## NaNiAsO4 [R-3]
r2SCAN+U results
largest magnetic moment from the spin density integrated over an atomic sphere: 1.71 μB

## V₉Te₈ [P1]
r2SCAN results
largest magnetic moment from the spin density integrated over an atomic sphere: 2.09 μB

## TlCuPO₄ [C2/c]
r2SCAN+U results
largest magnetic moment from the spin density integrated over an atomic sphere: 0.70 μB
E(best non-AM order) − E(best AM order): 0.0 meV per magnetic atom

## antiperovskite Fe3SnC [Pm-3m]
r2SCAN results
largest magnetic moment from the spin density integrated over an atomic sphere: 2.20 μB